Calculated properties

Compound, Space group, System, Theory, "Magnetic ions' share of the states at the poorer edge of the gap by DMFT, taken as 0 if there is no gap or a wide band sets it [%]"
Co3Ga, "P63/mmc, hexagonal", "double counting: fixed, bands: pbesol, kelvin: 600", PBEsol+DMFT at 600 K with a fixed double counting, 0.00